Computed values

We ran r2SCAN with spin–orbit coupling on CdZn4Te5 (P3m1) and found that its undoped conductivity over relaxation time (a, 600 K) is 2.4e-05 ×10¹⁸ per Ω m s, its undoped conductivity over relaxation time (a, 900 K) is 0.0020 ×10¹⁸ per Ω m s, its undoped conductivity over relaxation time (c, 600 K) is 1.4e-05 ×10¹⁸ per Ω m s and its undoped conductivity over relaxation time (c, 900 K) is 0.00088 ×10¹⁸ per Ω m s.